Computed values

Compound, Symmetry, Theory, Remark, Ratio of bulk to shear moduli (K/G), Longitudinal speed of sound [km/s], Transverse acoustic velocity [km/s], Mean sound velocity v_m [km/s], Debye temp. [K], "κ_L,min [W/m·K]"
tantalum aluminum carbide (Ta3AlC), Cmcm, DFT-r2SCAN, "metallic, and in good metals electrons carry most of the heat", 1.99, 5.30, 2.90, 3.24, 393, 1.0
Mg-Ni-In compound Mg3Ni2In2, R-3m, DFT-r2SCAN, "metallic, and in good metals electrons carry most of the heat", 2.26, 4.60, 2.43, 2.71, 310, 0.78
Sm-Ga compound SmGa2, P6/mmm, DFT-r2SCAN, "metallic, and in good metals electrons carry most of the heat", 1.26, 4.73, 2.93, 3.23, 345, 0.76
thallium metaphosphate (TlPO3), P-42_1c, DFT-r2SCAN, -, 3.60, 2.46, 1.11, 1.25, 147, 0.41
V-Rh-Ga compound VRh4Ga3, P4/mmm, DFT-r2SCAN, "metallic, and in good metals electrons carry most of the heat", 2.71, 5.54, 2.75, 3.09, 385, 1.1
Ti5Co3, P4/mmm, DFT-r2SCAN, "metallic, and in good metals electrons carry most of the heat", 1.78, 6.40, 3.63, 4.03, 496, 1.3
TlYGeCl6, P312, r²SCAN+rVV10, -, 3.97, 2.73, 1.19, 1.34, 128, 0.29
Li-Gd-Pd-Sn compound LiGdPdSn, F-43m, DFT-r2SCAN, -, 1.81, 4.24, 2.39, 2.66, 295, 0.70